Simulation summary

Al4N3As in Cm; RPA@r2SCAN; enthalpy of formation: -0.97 eV/atom
cubic HfMnAuRh in #216; r2SCAN meta-GGA; enthalpy of formation: -0.56 eV/atom
CdAs2S4 in R-3m; rSCAN (remark: doubtful: it includes the strain energy of another functional's geometry); enthalpy of formation: -0.22 eV/atom
tetragonal V4Mo3Tc in #139; r2SCAN meta-GGA; enthalpy of formation: -0.22 eV/atom
monoclinic Ce6Os2Pb in #12; r2SCAN meta-GGA; enthalpy of formation: -0.32 eV/atom
tetragonal KNa2PS4 in #121; r2SCAN+rVV10; enthalpy of formation: -1.09 eV/atom
trigonal In2Au2Ag in #164; revTPSS (remark: doubtful: it includes the strain energy of another functional's geometry); enthalpy of formation: -0.12 eV/atom
LiAlSn3O8 in P63mc; HSE06 hybrid DFT; enthalpy of formation: -1.94 eV/atom
hexagonal SrNiCuSi in #187; r2SCAN meta-GGA; enthalpy of formation: -0.41 eV/atom
rhombohedral C3A (Ca3Al2O6) in #148; r2SCAN meta-GGA; enthalpy of formation: -3.24 eV/atom [experiment: Ca3Al2O6 (Pa-3): formation enthalpy = -857.5 kcal/mol (298 K)]
Cu2GeTe3 in Cc; HSE06 hybrid DFT (remark: doubtful: it includes the strain energy of another functional's geometry); enthalpy of formation: -0.19 eV/atom [experiment: Cu2GeTe3 (phase not stated): formation enthalpy = -92 kJ/mol (298 K, EMF)]
monoclinic ordered Mg0.25Zn0.75O in #8; r2SCAN meta-GGA; enthalpy of formation: -1.95 eV/atom
orthorhombic Ba2MgSbAs in #36; r2SCAN+rVV10; enthalpy of formation: -1.20 eV/atom
AuBi2Sb2 in C2/m; r2SCAN+rVV10; enthalpy of formation: 0.03 eV/atom
cubic Cs2KLaCl6 in #225; HSE06 hybrid DFT (remark: doubtful: it includes the strain energy of another functional's geometry); enthalpy of formation: -2.31 eV/atom
orthorhombic ordered Ga0.5Al0.5Cl2 in #52; r2SCAN+rVV10; enthalpy of formation: -1.52 eV/atom